Computed values

monoclinic Ba$_{2}$SnS$_{4}$ [P2$_{1}$/c] by r2SCAN+rVV10, harmonic -> ratio of the lowest phonon gap's upper edge to its lower (1 if there is no gap) by r2SCAN 1.04, zero-point energy by r2SCAN 30.5 meV per atom, vibrational entropy at 298 K by r2SCAN 260.4 J/(mol K)
tetragonal Sc$_{2}$Ni$_{2}$In [P4/mbm] by r2SCAN, harmonic -> ratio of the lowest phonon gap's upper edge to its lower (1 if there is no gap) by r2SCAN 1, zero-point energy by r2SCAN 28.3 meV per atom, vibrational entropy at 298 K by r2SCAN 174.5 J/(mol K)